Computed values

We ran SCAN+rVV10 on Fe2Pt7 in Fmmm, no. 69 and found that its DOS near E_F (about ±0.2 eV) is 0.660 states/eV per atom, its spin polarisation of the electronic states near the Fermi level is -22.11 % and its largest on-site spin moment is 3.444 μB.